Computed values

Crystal	Symmetry	Case	Method	Result
PdZrCl$_6$	C2/m, No. 12	-	the Bethe-Salpeter equation (on r2SCAN's bands)	BSE binding energy of the lowest singlet exciton 1.549 eV; E(S$_1$) − E(T$_1$) 734.2 meV
CsBH$_4$	P4$_2$/nmc, No. 137	-	the Bethe-Salpeter equation (on r2SCAN's bands)	BSE binding energy of the lowest singlet exciton 1.384 eV; splitting between the lowest singlet and the lowest bright exciton 0.000 meV
BaHgO$_2$	P6$_3$/mmc, No. 194	-	the Bethe-Salpeter equation (on r2SCAN's bands)	BSE binding energy of the lowest singlet exciton 1.136 eV; splitting between the lowest singlet and the lowest bright exciton 822 meV; total oscillator strength of the first bright excitonic transition 0.28 per nm³; f$_{osc}$ (first bright exciton, optimal polarization) 0.8 per nm³; E(S$_1$) − E(T$_1$) 402.3 meV
NaLaS2	I41/amd	-	the Bethe-Salpeter equation (on r2SCAN's bands)	BSE binding energy of the lowest singlet exciton 0.255 eV
Be(OH)$_2$	P-3m1, No. 164	gap: G0W0	the Bethe-Salpeter equation (on r2SCAN's bands)	BSE binding energy of the lowest singlet exciton 0.891 eV; splitting between the lowest singlet and the lowest bright exciton 0.000 meV; total oscillator strength of the first bright excitonic transition 4.36 per nm³; f$_{osc}$ (first bright exciton, optimal polarization) 6.5 per nm³; E(S$_1$) − E(T$_1$) 191.6 meV
MgTaO$_2$N	Cc, No. 9	-	the Bethe-Salpeter equation (on r2SCAN's bands)	BSE binding energy of the lowest singlet exciton 0.671 eV; splitting between the lowest singlet and the lowest bright exciton 399 meV; E(S$_1$) − E(T$_1$) 42.1 meV
Li$_4$Mg$_3$In$_4$Cl$_{14}$	Cmmm, No. 65	-	the Bethe-Salpeter equation (on r2SCAN's bands)	BSE binding energy of the lowest singlet exciton 0.483 eV; splitting between the lowest singlet and the lowest bright exciton 0.000 meV; energy difference ΔE between the first non-dark singlet state and the lowest singlet state 0.000 meV; total oscillator strength of the first bright excitonic transition 0.85 per nm³; f$_{osc}$ (first bright exciton, optimal polarization) 2.6 per nm³; E(S$_1$) − E(T$_1$) 1045.5 meV
Na$_2$TiO$_3$	C2/c, No. 15	gap: G0W0	the Bethe-Salpeter equation (on r2SCAN's bands)	BSE binding energy of the lowest singlet exciton 1.880 eV; splitting between the lowest singlet and the lowest bright exciton 0.000 meV; total oscillator strength of the first bright excitonic transition 0.11 per nm³; f$_{osc}$ (first bright exciton, optimal polarization) 0.3 per nm³; E(S$_1$) − E(T$_1$) 47.5 meV